CuScS2 (P3m1), Cu_{Sc} center, optimal growth conditions for forming the defect | r2SCAN with HSE06 band edges (remark: further charges may be stable) | charge-state -1 formation energy (EF at the VB maximum): 1.46 eV | charge-state -2 formation energy (EF at the VB maximum): 1.81 eV
FrCrBr3 (C2/m) | r2SCAN+U+rVV10 | electron effective mass: 3.10 m0
Li3NpSn2Se6 (C2/m) | r²SCAN | net magnetic moment μ: 0.00 μ_B/atom
Cs2MgBr4 (P2_1/m) | r2SCAN+rVV10 | m*_DOS (electrons): 0.36 m0 | electron effective density of states (Nc) at 300 K: 5.5e+18 cm^-3 | CB1–CB2 separation: 1.25 eV | effective mass of holes: 1.6 m0 | m*_DOS,h: 6.7 m0 | effective density of states in the valence band at 300 K: 4.3e+20 cm^-3
ScCoSn (P4/nmm) | r²SCAN | ωp: 2.57 eV | √⟨v_F²⟩: 3.01 ×10⁵ m/s | λ × ρ0: 25.4 ×10⁻¹⁶ Ω m² | minimum plasma frequency: 2.06 eV | maximum plasma frequency: 2.79 eV | ρ0λ along the best axis: 21.0 ×10⁻¹⁶ Ω m²
Mo3Co2Ni (P-6m2), lattice parameters set to Mo3Ru2Ni values | GGA-PBEsol (remark: without LO-TO splitting) | maximum zone-center phonon frequency (no LO-TO splitting): 189 cm^-1
Ti3MnGa2C2 (P3m1) | r²SCAN | ρλ along the worst axis: 77.4 ×10⁻¹⁶ Ω m²
TiTe5 (Cmcm) | r2SCAN+D4 | formation enthalpy: -0.41 eV/atom